Calculated properties

rVV10 run on Au2Tl2I3Br5 (space group P1), -1.5% biaxial strain in the (001) plane (remark: without LO-TO splitting) finished: highest phonon wavenumber at q = 0 (without LO–TO splitting) = 217 cm^-1
HSE06 run on calcite lutetium orthoborate finished: theoretical direct gap E_g^dir = 7.35 eV, theoretical band gap with SOC = 6.98 eV